Calculated properties

Li2 Te3 Th1 (space group C2/m)
functional: r²SCANh
magnetic moment per formula unit: 0.00 μB

Cl3 K1 Sn1 (space group R-3)
functional: r²SCAN+rVV10
magnetic moment per formula unit: 0.00 μB